First-principles data

compound; space group; theory; result; measured
L10 ZnPt; -; PBEsol; "lowest Γ-point phonon frequency excluding acoustic modes (imaginary reported as negative) 160.4 cm^-1; average linear CTE at room temperature 10.93 10⁻⁶/K; Grüneisen constant γ at room temperature 2.338; Cp (300 K) 49.24 J/(mol K); S_298.15 74.80 J/(mol K)"; -
trigonal NiAs2O6; P-31m; PET-OMat, quasi-harmonic to first order, at constant pressure (on a structure that the potential relaxed and DFT didn't); molar heat capacity Cp at room temperature using a machine-learning force field 161.1 J/(mol K); -
B3 aluminum monophosphide (AlP); -; PET-OMAD-S (machine-learned potential); "average linear CTE at room temperature 2.849 10⁻⁶/K; Grüneisen constant γ at room temperature 0.422; Cp (300 K) 41.46 J/(mol K); S_298.15 42.94 J/(mol K)"; linear thermal expansion coefficient 4.5 10⁻⁶/K (zinc blende), heat capacity 10 cal/(mol K) (298 K), standard entropy 11.3 cal/(mol K) (298 K)
Heusler InCu2Ti; Fm-3m; PBEsol; "lowest Γ-point phonon frequency excluding acoustic modes (imaginary reported as negative) 139.8 cm^-1; average linear CTE at room temperature 12.75 10⁻⁶/K; Grüneisen constant γ at room temperature 1.946; Cp (300 K) 98.16 J/(mol K); S_298.15 141.84 J/(mol K)"; -
trigonal GaCaSiH; P3m1; PET-OMAD-S (machine-learned potential); S_298.15 96.04 J/(mol K); -
cubic Rh2LiSb; Fm-3m; PBEsol, quasi-harmonic to first order, at constant pressure, with the electrons' part, if any; isobaric heat capacity Cp at room temperature (PBEsol) 92.8 J/(mol K); -
AgLi; I41/amd; PET-OMAD-S (machine-learned potential); "lowest Γ-point phonon frequency excluding acoustic modes (imaginary reported as negative) 114.4 cm^-1; average linear CTE at room temperature 45.23 10⁻⁶/K; Grüneisen constant γ at room temperature 2.827; Cp (300 K) 50.48 J/(mol K); S_298.15 64.22 J/(mol K)"; -
B2 ZnY; Pm-3m; PET-OMAD-S (machine-learned potential); "average linear CTE at room temperature 13.26 10⁻⁶/K; Grüneisen constant γ at room temperature 1.275; Cp (300 K) 49.36 J/(mol K); S_298.15 84.90 J/(mol K)"; -